Computed values

scandium indium yttrium nitride (Sc$_{2}$InYN$_{4}$) (Cmmm) by TM -> hole mass (harmonic mean over directions) 0.449 m_e
Ni-Pt-Al compound NiPt$_{3}$Al (Cmcm) by r²SCAN -> elastic constant (C44) 98.5 GPa, elastic constant (C55) 127 GPa, elastic constant (C66) 103 GPa
radium ruthenium fluoride (RaRuF$_{6}$) (R$\bar{3}$m) by r²SCAN -> electron density of states mass 14 m_e, effective density of conduction states at 300 K 1.3e+21 per cm³, distance to the next conduction band of its spin 0.00 eV, hole mass 26 m_e, hole density of states mass 12 m_e, effective density of valence states at 300 K 1e+21 per cm³
Sc-Mg-Ag compound Sc$_{2}$MgAg (P4/mmm) by r²SCAN -> unscreened plasma energy of free electrons 4.06 eV, least unscreened plasma energy over polarisations 3.44 eV, lowest plasmon 11.59 eV, plasmonic quality −ε1/ε2 at 633 nm 0.24, sunlight absorbed by an opaque piece 43 %, daylight through a 10 nm film 34 %
AgAl$_{2}$O$_{3}$Br (Cm) by PBEsol -> lowest optical phonon at the zone centre (negative if imaginary) 32.89 cm⁻¹
potassium silver gold selenide (K$_{2}$AgAuSe$_{2}$) (C2/m), at the lattice parameters of K$_{2}$AgAuS$_{2}$ by r2SCAN+D3(BJ) -> hole mass (harmonic mean over directions) 0.719 m_e
cubic titanium carbide by r²SCAN -> lattice constant a 4.333 Å, density 4.889 g/cm³, mean distance to the nearest neighbour 2.166 Å; vs experiment: a = 4.32 Å, density = 4.93 g/cm³ (face-centred cubic, 298 K)
Nb-Au compound NbAu$_{2}$ (I4/mmm), neutral Au$_{\mathrm{Nb}}$ defect, 27 atoms/cell by PBEsol+SOC -> density of states within about 0.4 eV of the Fermi level 0.663 states/eV per atom